V₁₂Ga₃As (space group Pmmm) by r2SCAN => maximum spin moment within an atomic sphere 1.05 μ_B